DFT results

CeTh3Bi4 (space group Cmmm)
functional: r2SCAN+rVV10
on-site magnetic moment m_Ce: 1.09 μ_B

Na3YSc2S6 (space group C2/m)
functional: r2SCAN with spin–orbit coupling
valence-band spin splitting: 0.00 meV
valence-band spin-splitting constant: 0.00 eV Å
energy separation of the spin-split conduction bands: 0.00 meV
conduction band spin splitting parameter α_c: 0.00 eV Å

Mg4STe3 (space group Pmn21)
functional: HSE06
theoretical band gap E_g: 3.31 eV

CrCl2 (space group Cmc21)
functional: HSE06+D3
remark: not the ground state; doubtful: two programs disagree under rVV10
largest local spin magnetic moment μ_spin: 3.735 μ_B
measured: CrCl2 (Pnnm): ordered moment 3.68 μB (for Cr, 4.2 K)

bismuth metasilicate (space group C2/c)
functional: r2SCAN
electron Fröhlich coupling constant: 3.27
stabilisation energy of the electron polaron: 168 meV
polaronic electron mass: 2.0 m₀
effective LO phonon energy ħω_LO: 49 meV

CeNiRu2B2 (space group Cmmm)
functional: r2SCAN
ruthenium 4d occupation number per atom: 7.2
band center ε_4d − E_F of occupied Ru states: -2.84 eV
boron 2p occupation number per atom: 2.4
band center ε_2p − E_F of occupied B states: -3.87 eV

SrPd4Au2 (space group I4/mmm)
functional: HSE06
theoretical band gap E_g: 0.00 eV

Sc2ZnAl (space group Fm-3m)
functional: r2SCAN
scandium 3d occupation number per atom: 2.0
band center ε_3d − E_F of occupied Sc states: -1.62 eV
zinc 3d occupation number per atom: 9.9
band center ε_3d − E_F of occupied Zn states: -7.30 eV
aluminum 3p occupation number per atom: 2.9
band center ε_3p − E_F of occupied Al states: -2.19 eV

BaPt3Ga4 (space group P4/mmm)
functional: r2SCAN
wavelength of the dip in R(λ): 600 nm
reflectance R(λ_dip): 58 %

monoclinic zirconia, (Mg(Zr)–Ca(Zr)) defect complex
functional: HSE06
remark: the host may rearrange around Ca_Zr–Mg_Zr(-1); the host may rearrange around Ca_Zr–Mg_Zr(-2)
charge-state transition level (-2/-1) referenced to the VBM: 1.31 eV
charge-state transition level (-2/-1) under the CBM: 3.90 eV

Pd6Cu2B (space group Fm-3m), biaxially strained by +3% in the (001) plane, cell otherwise fixed
functional: PBEsol
remark: doubtful
total energy per atom referenced to zero strain: 25.98 meV atom⁻¹

SrLaAsSe (space group R3m), temperature: 600 K
functional: r2SCAN+rVV10
lattice thermal conductivity: 4.0 W/(m K)
isotopically pure lattice thermal conductivity: 4.0 W/(m K)
lattice thermal conductivity at a grain size of 100 nm: 3.2 W/(m K)
thermal diffusivity α (lattice only): 2.9 mm²/s
ρc_v: 1.36 MJ/(m³ K)
heat-capacity-weighted anharmonic linewidth (% of frequency): 1.7

Na5TlS4 (space group P21/m)
functional: r2SCAN
zz component of the Tl electric-field-gradient tensor in its principal axis system: -3.52 ×10²¹ V/m²
η of the EFG at Tl: 0.74

CaCmV2O6 (space group Pc)
functional: r2SCAN+U
Cm magnetic moment: 6.39 μ_B

chalcopyrite magnesium germanium arsenide
functional: r2SCAN+rVV10
d_h: 0.0 pC/N
maximum shear piezoelectric coefficient: 2.7 pC/N
largest squared coupling factor of the thickness-shear mode: 0.2 %

K12BiNb3O16 (space group R3m)
functional: r2SCAN
ΔE_f: -2.12 eV/atom

Ba2HgMoO6 (space group I4/m)
functional: r2SCANh
net magnetization: 0.00 Bohr magnetons per atom

Cu2HgSnSe2Te2 (space group Fmm2), [010] axis strained uniaxially by -1%
functional: r2SCAN+SOC
average DOS within approximately ±0.2 eV of the Fermi level: 0.065 states/eV per atom

TlBr(110) [Pm-3m] on 4H SiC(11-20)
functional: r2SCAN+rVV10 with HSE06 band edges
valence band step from SiC to TlBr: -0.00513 eV
conduction band step from SiC to TlBr: -1.30 eV

beta-NaFeO2-type magnesium silicon nitride
functional: r2SCAN shifted to the HSE06 gap
direct absorption edge (α = 1 μm⁻¹): 6.14 eV
theoretical onset energy in excess of the band gap E_g: 0.61 eV
direct absorption edge (α = 10 μm⁻¹): 6.71 eV
α_direct at λ = 589 nm: 0.00 per μm
theoretical maximum power conversion efficiency of a 0.5 μm thick solar cell from direct absorption: 0.0 %

ScS0.5P0.5 (space group Fm-3m), random alloy
functional: r2SCAN
ΔE_f: -1.96 eV/atom

Sm3Au3Bi4 (space group I-43d), Au(i)
functional: DD-RSH-CAM
remark: 4f levels left out
charge-state transition level (0/+1) referenced to the VBM: 0.60 eV
charge-state transition level (0/+1) under the CBM: 0.00 eV

Sr2Pd3GaAl4 (space group P-4m2)
functional: r2SCAN
minimum palladium–aluminum bond distance d_min: 2.55 Å
minimum gallium–aluminum bond distance d_min: 2.59 Å
minimum strontium–aluminum bond distance d_min: 3.33 Å

Y3Cu2Al (space group P4/mmm)
functional: r2SCAN
hyperbolic window width: 0.00 eV
mean imaginary part of the interband dielectric function from 800 to 2500 nm: 32